| Compound | Space group | Theory | Result |
|---|---|---|---|
| Ca2Au2In3 | C2/m | r²SCAN | energy above hull 75 meV/atom; cohesive energy 3.22 eV/atom; states at Fermi level 0.49 per eV per atom; unenhanced Sommerfeld coefficient 8.05 mJ/(mol K²); density 8.02 g/cm³; formation energy with spin-orbit coupling -0.630 eV/atom |
| cubic Y12Cu6In | Im-3 | r²SCAN | energy above hull 0.0 meV/atom; cohesive energy 4.20 eV/atom; states at Fermi level 0.43 per eV per atom; unenhanced Sommerfeld coefficient 19.2 mJ/(mol K²); density 5.37 g/cm³ |